Calculated properties

formula	symmetry	functional	remark	result
CaFe2O4	R-3	r²SCAN+U	-	cell volume V (hexagonal axes, 126 atoms) 1884 Å³
AsCdCs	P4/nmm	DFT (PBE)	-	unit cell volume 200.2 Å³; number of formula units Z 2
Co2NiRh	Pmm2	PET-OMat-S (machine-learned potential)	-	cell volume V (Z = 1) 47.21 Å³
IrNiPt2Si4	Pm	DFT (PBE)	-	cell volume 115.2 Å³; number of atoms in the cell 8
Li2S2SiTe2Zn	C2	hybrid DFT (HSE06)	-	unit cell volume (Z = 2) 374.7 Å³; volume per atom 23.42 Å³
zircon-type CrLuO4	-	r²SCAN+U	-	unit cell volume 302.6 Å³; number of atoms in the cell 24
AlGa2InP4	Amm2	GFN1-xTB (tight binding)	-	unit cell volume 366.6 Å³; number of formula units Z 2; volume per atom 22.91 Å³
Sn3V	I4/mmm	DFT (r2SCAN)	-	volume of the conventional unit cell 185.8 Å³; number of atoms in the cell 8
Dy3EuSi6Zn5	Cmc2_1	PBE+U	-	unit cell volume 1187 Å³; number of atoms in the cell 60
FeMgMo2O8	P2	r²SCAN+U	-	unit cell volume (Z = 1) 132.2 Å³; volume per atom 11.02 Å³
LaO3Y	R-3c	DFT (PBEsol)	-	volume of the unit cell (hexagonal axes) 453.4 Å³; number of atoms in the cell 30; volume per atom 15.11 Å³
Co3FeSi4	R3	SevenNet-l3i5 (machine-learned potential)	-	volume of the conventional unit cell (hexagonal axes) 261.9 Å³; number of atoms in the cell 24
CuS2Zn	I-42d	DFT (r2SCAN)	-	unit cell volume 294.2 Å³; number of atoms in the cell 16
As2Ba2Ge	P2_1/c	DFT (r2SCAN)	-	conventional cell volume (20 atoms) 636.2 Å³
MgO6Pb2Re	Fm-3m	DFT (r2SCAN)	-	volume of the unit cell 502.0 Å³; number of formula units Z 4; volume per atom 12.55 Å³
Fe6Si6Zr	P6/mmm	PET-OMat-S (machine-learned potential)	not the ground state	conventional cell volume 160.4 Å³; number of atoms in the cell 13